| Crystal | Theory | Electrical conductivity per relaxation time σ/τ of the undoped material at 300 K [×10¹⁸ per Ω m s] | Electrical conductivity per relaxation time σ/τ of the undoped material at 600 K [×10¹⁸ per Ω m s] | Electrical conductivity per relaxation time σ/τ of the undoped material at 900 K [×10¹⁸ per Ω m s] |
|---|---|---|---|---|
| hexagonal ErH₃ | DFT-HSE06 | 0.049 | 0.53 | 1.5 |